Calculated properties

Crystal	Space group	Case	Functional	Remark	Result	experimental value
AlGa₂Ag₃Se₆	I4̄	(103) facet, terminated by 3 Ag over 3 Se, 3 Ag, 3 Se and 3 Ga, from the bulk band edges	hybrid DFT (HSE06)	-	surface electron affinity 4.21 eV	-
Sn₂Ag₃Pd₄	C2/m	-	PET-OMat-S (machine-learned potential)	-	bulk modulus 117 GPa	-
Ag₂Li₂KNBr₂	R3̄m	-	DFT-PBEsol	-	electron effective mass 0.22 m_e	-
Ca₂SrTe₃	Immm	I atom occupying a Te lattice site (I_Te), Wyckoff position 4j (0.5, 0, 0.17), chemical potential limit giving the lowest defect formation energy	r2SCAN+rVV10 with HSE06 band edges	further charges may be stable	formation energy with Fermi level at valence band top (charge +1) -2.19 eV; formation energy with Fermi level at valence band top (charge 0) 0.10 eV	-
GeS₂	P4̄m2	temperature: 300	r2SCAN+rVV10	-	lattice thermal conductivity in its best direction at 300 K by the Boltzmann equation in r2SCAN 37.45 W/(m K); mean lattice thermal conductivity with one isotope of each element at 300 K by the Boltzmann equation in r2SCAN 26.74 W/(m K); share of the heat-carrying phonons' scattering that is by four-phonon collisions at 300 K by the Boltzmann equation in r2SCAN 8.0 %; free path beyond which half of the heat is carried at 300 K by the Boltzmann equation in r2SCAN 54.4 nm; lattice thermal conductivity along a at 300 K by the Boltzmann equation in r2SCAN 37.45 W/(m K); lattice thermal conductivity along b at 300 K by the Boltzmann equation in r2SCAN 37.45 W/(m K)	-
GaIrFeHf	F4̄3m	-	DFT (LDA)	-	volume 14.0 Å³/atom	-
Ag₂BaSiS₄	I222	start: r²SCAN	GW (G0W0 from r2SCAN)	-	calculated band gap 2.16 eV	Ag2BaSiS4 (tetragonal, I-42m): band gap = 2.2 eV
CuSb₂Xe₄F₂₀	I4̄	-	r2SCAN+rVV10	-	shear modulus 8.1 GPa; Young's modulus 21.1 GPa; Poisson ratio 0.29; density 4.24 g/cm³; hydrostatic bulk modulus 16.4 GPa; universal anisotropy index 1.5	-